First-principles data

| Formula | Space group | Functional | Remark | Total spin moment per formula unit [μB] |
|---|---|---|---|---|
| Cu2CoSn | Fm-3m | WC | other calculations of this phase find no net moment | 0.89 |
| CaFeO3 | Pnma | HSE06 hybrid DFT | - | 4.0 |